film of BaMoO$_{3}$ (100) (Pm$\bar{3}$m) on CaP (10$\bar{1}$0) (P$\bar{6}$2m); r2SCAN+rVV10 (remark: this method failed a lab check: work of separation); work of separation (WoS): 2.36 J m⁻²
Y2Fe2Al2C (C2/m); r²SCAN; largest sphere-integrated spin magnetic moment: 2.22 μB
CaMgB$_{14}$ (Imma, No. 74), Mg vacancy ($\mathrm{V_{Mg}}$); r2SCAN with HSE06 band edges; no. of unpaired e⁻ (charge +2): 0.00; no. of unpaired e⁻ (charge +1): 1; no. of unpaired e⁻ (charge 0): 0.00; no. of unpaired e⁻ (charge -1): 1; no. of unpaired e⁻ (charge -2): 0.00
CaAg$_{3}$Sb$_{2}$ (Immm, No. 71); r²SCAN; main component V$_{zz}$ of the EFG tensor at Ca: 0.76 ×10²¹ V/m²; asymmetry parameter of the electric field gradient at Ca: 0.54; magnitude of the Ca quadrupole coupling constant: 0.754 MHz; highest zero-field quadrupole resonance frequency of the Ca nuclei: 0.157 MHz
zinc-blende boron nitride, diffusion of interstitial Si, charge state 0; HSE (remark: At the highest saddle the closed shell isn't the lowest electronic state); migration barrier for 3D diffusion: 5.92 eV
strontium tellurate (C2/c, No. 15); r²SCAN; energy above the convex hull: 80 meV per atom; atomisation energy per atom: 4.45 eV atom⁻¹; mass per unit volume: 5.39 g/cm3; E$_{form}$ (SOC): -1.871 eV atom⁻¹
La$_{2}$Pd$_{3}$ZnSi$_{4}$ (P$\bar{4}$m2, No. 115); r²SCAN; interband contribution to ε$_{2}$ at 0.5 eV: 51; interband contribution to ε$_{2}$ at 0.75 eV: 31; interband contribution to ε$_{2}$ at 1 eV: 26; interband contribution to ε$_{2}$ at 1.25 eV: 18; interband contribution to ε$_{2}$ at 1.5 eV: 15; interband contribution to ε$_{2}$ at 2 eV: 16
strontium gallate (P2$_{1}$/c, No. 14); HSE06+D3; optical dielectric constant: 3.05
Cs3Y2PaSe6 (C2/m); r2SCAN+rVV10; net spin moment: 0.0 Bohr magnetons per atom
Ti4In (Immm), (010) surface, 5.8 Å film; GGA-PBEsol; calculated electronic band gap: 0.0 eV
scheelite-type barium molybdate (I4$_{1}$/a, No. 88), conduction electrons; r2SCAN + SOC; Seebeck coefficient at 900 K and a carrier concentration of 1e+18 cm⁻³: -842 μV K⁻¹; Seebeck coefficient at 900 K and a carrier concentration of 1e+19 cm⁻³: -644 μV K⁻¹; Seebeck coefficient at 900 K and a carrier concentration of 1e+20 cm⁻³: -446 μV K⁻¹; Seebeck coefficient at 900 K and a carrier concentration of 1e+21 cm⁻³: -249 μV K⁻¹
Ni$_{7}$IrTa$_{4}$Te$_{8}$ (Cm, No. 8); r2SCAN+rVV10; mass per unit volume: 9.76 g/cm3; atomisation energy per atom: 5.16 eV atom⁻¹; total density of states (TDOS) at E$_{F}$: 0.491 per eV per atom